| compound | space group | case | theory | remark | result |
|---|---|---|---|---|---|
| cubic AuInZr | F-43m | - | DFT-HSE06 | - | E_f -0.58 eV/atom |
| orthorhombic CoMnP | Pnma | - | DFT-r2SCAN | - | Vzz(Mn) -2.70 ×10²¹ V/m²; EFG asymmetry parameter η at the Mn site 0.09; magnitude of the Mn quadrupole coupling constant 21.5 MHz; highest Mn NQR frequency 6.45 MHz; Vzz(Co) 0.87 ×10²¹ V/m²; EFG asymmetry parameter η at the Co site 0.25 |
| NaBiF4 | P4/mmm | - | DFT-r2SCAN | - | energy spacing of the two uppermost valence bands 1.17 eV |
| tetragonal Co2Cu2NiPt | P4/mmm | (001) in-plane biaxial strain of +1% | DFT-PBEsol | - | lowest zone-centre optic mode frequency (negative when imaginary) 90.31 cm⁻¹ |
| triclinic C20H16ClNO | P-1 | - | r2SCAN+rVV10 | - | mean atomic volume 9.3 Å^3/atom |
| rhombohedral barium orthoarsenate | R-3m | Si(As), in the growth regime where the defect forms most readily | r2SCAN with HSE06 band edges | further charges may be stable | charge-state 0 formation energy (EF at the VB maximum) 1.46 eV; charge-state -1 formation energy (EF at the VB maximum) 3.03 eV |
| B2 CuPd | - | Be(Cu), substituted fraction x = 1/16 | rMS-RPBEl | - | N(E) within ~0.4 eV of EF 0.911 states/eV per atom |
| NbS2 | R-3m | -1.5% biaxial strain in the (0001) plane | GFN1-xTB (tight binding) | - | lowest zone-centre optic mode frequency (negative when imaginary) 170.9 cm⁻¹ |
| tetragonal AlCu2GeTe4 | I-42m | - | r2SCAN+rVV10 | - | resistivity–mean free path product along the worst axis 168 ×10⁻¹⁶ Ω m² |
| orthorhombic Ga2La3Rh4Si2 | Immm | - | DFT-r2SCAN | - | number of electrons in occupied 5d states per La atom 2.0; EF-referenced center of mass of the occupied La 5d partial DOS -2.50 eV; number of electrons in occupied 4f states per La atom 0.2; EF-referenced center of mass of the occupied La 4f partial DOS -1.74 eV; number of electrons in occupied 4d states per Rh atom 8.4; EF-referenced center of mass of the occupied Rh 4d partial DOS -2.79 eV |
| cubic F6Fr2Tc | Fm-3m | - | DFT-r2SCAN | - | energy separation to the next valence band of the same spin 0.00 eV; absolute energy difference between the majority- and minority-spin VBMs 2.81 eV |
| orthorhombic H5PaTc | Immm | - | DFT-r2SCAN | - | interband ε2 at 0.5 eV 20; interband ε2 at 0.75 eV 22; interband ε2 at 1 eV 17; interband ε2 at 1.25 eV 12; interband ε2 at 1.5 eV 10; interband ε2 at 2 eV 16 |
| monoclinic BaMg3Si2 | C2/m | - | DFT-r2SCAN | - | elastic constant C46 -7.3 GPa |
| monoclinic lanthanum hafnium oxide | C2/m | - | DFT-r2SCAN | - | lowest zone-centre optic mode frequency (negative when imaginary) 76.12 cm⁻¹; orientationally averaged electronic relative permittivity εr,∞ 3.495; orientationally averaged refractive index in the long-wavelength limit 1.869 |
| orthorhombic Co4FePt5 | Pmmm | - | EAM (force field) | - | B0 231 GPa |
| thortveitite-type magnesium diphosphate | - | - | DFT-r2SCAN | - | Δa/a (%) per 1% ΔV/V 0.38; percentage b-axis strain at 1% volumetric strain 0.38; percent change in lattice parameter c per 1% change in volume 0.29 |